Computed values

Calculations on ZrTi6Sb6 [P6/mmm] with r2SCAN meta-GGA yield a shear modulus μ of 70.2 GPa, a Young's modulus of 172 GPa, a Poisson ratio of 0.23, a crystallographic density D_x of 7.09 g/cm³, an incompressibility K of 105 GPa and a universal elastic anisotropy index of 0.05.
With r2SCAN meta-GGA, we obtain for VNiRh2 [R-3m] a shear modulus μ of 124 GPa, a Young's modulus of 316 GPa, a Poisson ratio of 0.28, a crystallographic density D_x of 10.3 g/cm³, an incompressibility K of 235 GPa and a universal elastic anisotropy index of 0.17.
With r2SCAN meta-GGA, we obtain for VPd₃Pt₄ [C2/m] a shear modulus μ of 87.4 GPa, a Young's modulus of 233 GPa, a Poisson ratio of 0.33, a crystallographic density D_x of 16.2 g/cm³, an incompressibility K of 229 GPa and a universal elastic anisotropy index of 0.75.
With r2SCAN meta-GGA, we obtain for Pd₆InSb₂ [P-62m] a shear modulus μ of 39.8 GPa, a Young's modulus of 109 GPa, a Poisson ratio of 0.37, a crystallographic density D_x of 10.7 g/cm³, an incompressibility K of 133 GPa and a universal elastic anisotropy index of 0.61.
With r2SCAN meta-GGA, we obtain for BaLaPd₄GeSi₃ [P4/mmm] a shear modulus μ of 36 GPa and a Young's modulus of 94 GPa.
With r2SCAN meta-GGA, we obtain for SrCa₂Sc₆O₁₂ [P-3] a shear modulus μ of 85.9 GPa, a Young's modulus of 218 GPa, a Poisson ratio of 0.27, a crystallographic density D_x of 4.11 g/cm³, an incompressibility K of 158 GPa and a universal elastic anisotropy index of 0.12.
Calculations on CrFe₄Co [P4/mmm] with r2SCAN meta-GGA yield a shear modulus μ of 93.2 GPa, a Young's modulus of 237 GPa, a Poisson ratio of 0.27, a crystallographic density D_x of 7.93 g/cm³, an incompressibility K of 173 GPa and a universal elastic anisotropy index of 0.48.
With r2SCAN meta-GGA, we obtain for Ca₃Ru₂Zn₉ [Immm] a shear modulus μ of 31.4 GPa, a Young's modulus of 81.3 GPa, a Poisson ratio of 0.29, a crystallographic density D_x of 6.04 g/cm³, an incompressibility K of 64.0 GPa and a universal elastic anisotropy index of 0.89.
With r2SCAN+rVV10, we obtain for C₁₂H₁₂O₆P₂Pb [C2/c] a shear modulus μ of 9.1 GPa, a Young's modulus of 23.6 GPa, a Poisson ratio of 0.30, a crystallographic density D_x of 2.51 g/cm³, an incompressibility K of 18.5 GPa and a universal elastic anisotropy index of 1.6.
With r2SCAN+U, we obtain for SrCaCoF₇ [Pnma] a shear modulus μ of 26.9 GPa, a Young's modulus of 71.3 GPa, a Poisson ratio of 0.33, a crystallographic density D_x of 3.73 g/cm³, an incompressibility K of 67.4 GPa and a universal elastic anisotropy index of 1.6.
Calculations on Y₂Se [Cmcm] with r2SCAN+rVV10 yield a shear modulus μ of 39.0 GPa, a Young's modulus of 97.0 GPa, a Poisson ratio of 0.24, a crystallographic density D_x of 5.15 g/cm³, an incompressibility K of 63.1 GPa and a universal elastic anisotropy index of 0.30.
Calculations on TaRh₂Au [P4/mmm] with r2SCAN meta-GGA yield a shear modulus μ of 122 GPa, a Young's modulus of 316 GPa, a Poisson ratio of 0.30, a crystallographic density D_x of 15.9 g/cm³, an incompressibility K of 258 GPa and a universal elastic anisotropy index of 0.39.
Calculations on Ba10Th5Ta8W2N30 [I4/m] with r2SCAN meta-GGA yield a shear modulus μ of 69 GPa and a Young's modulus of 176 GPa.
Calculations on La2In3Sn3 [Pmmm] with r2SCAN meta-GGA yield a shear modulus μ of 26.9 GPa, a Young's modulus of 69.8 GPa, a Poisson ratio of 0.30, a crystallographic density D_x of 7.42 g/cm³, an incompressibility K of 57.3 GPa and a universal elastic anisotropy index of 0.22.
With r2SCAN meta-GGA, we obtain for MnSi₃P₅ [P1] a shear modulus μ of 101 GPa and a Young's modulus of 238 GPa.
Calculations on Cs2NaVO4 [P21/m] with r2SCAN meta-GGA yield a shear modulus μ of 17 GPa and a Young's modulus of 43 GPa.